Computed values

| Formula | Symmetry | Method | Result |
|---|---|---|---|
| LiMg4RhF12 | P21212 | r²SCAN | unit cell volume (36 atoms) 394.2 Å³ |
| SrCd₂P₂ | #164 | r2SCAN+rVV10 | unit cell volume (5 atoms) 118.1 Å³ |
| cubic CsPbCl₃ | #221 | PBE | unit cell volume (Z = 1) 188.6 Å³ |
| BeTl₂SiTe₄ | #42 | PBEsol | unit cell volume 2671 Å³; number of formula units Z 12 |